DFT results

Q: What does HSE give for Al on Zr's site next to Ta on Hf's site in HfZrO4 (Pc) (an ordered alloy) (remark: some electrons of Al_Zr–Ta_Hf(-3) may be the host's own)?
A: The (3-/2-) level relative to the valence band maximum is 5.22 eV and the (3-/2-) level's depth below the conduction band minimum is 0.36 eV.

Q: What does HSE give for a C-on-Si antisite defect complexed with a N-on-C substitution in 4H-silicon carbide?
A: The (0/+) level relative to the valence band maximum is 1.77 eV, the (0/+) level's depth below the conduction band minimum is 1.37 eV, the (-/0) level relative to the valence band maximum is 2.85 eV and the (-/0) level's depth below the conduction band minimum is 0.29 eV.

Q: What does HSE give for N on O's site next to P on Si's site in ZrSiO4 (I41/amd) (remark: N_O–P_Si(+5) may not be converged; the host may rearrange around N_O–P_Si(+3); the host may rearrange around N_O–P_Si(+5))?
A: The (3+/5+) level relative to the valence band maximum is 0.53 eV and the (3+/5+) level's depth below the conduction band minimum is 5.92 eV.

Task: estimate the HSE result for a F-on-S antisite defect in KHfS$_{2}$F (P2$_{1}$/m, #11) (at (0.66, 0.25, 0.37) on a 2e lattice site).
Answer: (0/+) level relative to the valence band maximum 2.67 eV and (0/+) level's depth below the conduction band minimum 0.08 eV